Computed values

crystal & symmetry & system & functional & F_vib(1200 K, SCPH, MLIP) [meV atom⁻¹] & SCPH vibrational entropy S_vib at 1200 K (MLIP) [J/(mol K)] & minimum T with no imaginary phonon modes (SCPH + MLIP) [K] \\
\hline
cubic barium oxide (BaO) & #225 & temperature: 1200 & PET-OMAD, anharmonic (SCPH) (on a structure that the potential relaxed and DFT didn't) & -552.3 & 137.0 & 0.0 \\